ZrCo4Ga3 (R-3m, #166); r2SCAN meta-GGA; B0: 161 GPa
CaCd2Sb2 (P-3m1, #164); r²SCAN+rVV10; B0: 47 GPa
SrAlBi (Pnma, #62); r²SCAN+rVV10; B0: 37 GPa
Y3Bi2Te (P-3m1, #164); r²SCAN+rVV10; B0: 62 GPa
CoNi2Ga7 (I4/mmm); r2SCAN meta-GGA; B0: 120 GPa
6H-TlNiF3; r²SCAN+U; B0: 75 GPa
6R-lead(II) iodide (R-3m, #166); r²SCAN+rVV10; B0: 14 GPa [measured: PbI2 (CdI2 type, P-3m1): bulk modulus = 15.44 GPa (298 K, adiabatic, Hill average from single-crystal constants, Brillouin scattering)]
HgCdP4 (Pc, #7); r²SCAN+rVV10; B0: 66 GPa
Ca3PbI8 (R-3m); r²SCAN+rVV10; B0: 14 GPa
KZrS2 (R-3m, #166); DFT (PBEsol); B0: 62 GPa
GaSbSe (Pm, #6); r2SCAN meta-GGA; B0: 25 GPa
LiAg3In (R-3m); r2SCAN meta-GGA; B0: 70 GPa